| crystal | space group | functional | cell volume per atom [Å³/atom] |
|---|---|---|---|
| trigonal Hg₂CdTe₃ | P-3m1 | HISS | 27.8 |